{"formula": "MgSc2Sn2", "sg": "P4/mbm", "xc": "r2SCAN meta-GGA", "unit cell volume [Å³]": 233.3, "number of formula units Z": 2}
{"formula": "rhombohedral ScCdAlO₄", "sg": "No. 160", "xc": "DFT (PBE)", "volume of the unit cell (hexagonal axes, Z = 3) [Å³]": 254.4}
{"formula": "monoclinic AlIn₅Ga₂Te₃Se₅", "sg": "No. 6", "xc": "r²SCAN+D3(BJ)", "conventional cell volume [Å³]": 483.5, "number of formula units Z": 1}
{"formula": "rhombohedral MgCd₂Sn₂Se₅", "sg": "No. 160", "xc": "MACE-MPA-0 (machine-learned potential)", "volume of the conventional unit cell (hexagonal axes) [Å³]": 742.1, "number of formula units Z": 3}
{"formula": "tetragonal SiS₂ (silicon disulfide)", "sg": "No. 142", "xc": "r²SCAN+rVV10", "unit cell volume [Å³]": 2173, "number of formula units Z": 32}
{"formula": "LaYO2(O2)", "sg": "P21/m", "xc": "r2SCAN meta-GGA", "volume of the conventional unit cell [Å³]": 168.4, "number of atoms in the cell": 12}
{"formula": "Ga4PBi3", "sg": "P-43m", "xc": "rSCAN", "unit cell volume (Z = 1) [Å³]": 230.4}
{"formula": "tetragonal CaPbF₄", "sg": "No. 123", "xc": "r2SCAN meta-GGA", "volume of the unit cell (Z = 1) [Å³]": 92.11, "volume per atom [Å³]": 15.35}
{"formula": "orthorhombic FeSbS", "sg": "No. 31", "xc": "r2SCAN meta-GGA", "remark": "doubtful", "cell volume V (6 atoms) [Å³]": 102.3}
{"formula": "pyrite-type manganese ditelluride", "sg": "No. 205", "xc": "BLYP", "conventional cell volume (12 atoms) [Å³]": 354.5}
{"formula": "rhombohedral NaAgYInI₆", "sg": "No. 146", "xc": "HSE06 hybrid DFT", "volume of the conventional unit cell (hexagonal axes, Z = 3) [Å³]": 1219}
{"formula": "hexagonal GeC (germanium carbide)", "sg": "No. 194", "xc": "rev-vdW-DF2", "conventional cell volume (Z = 2) [Å³]": 64.88}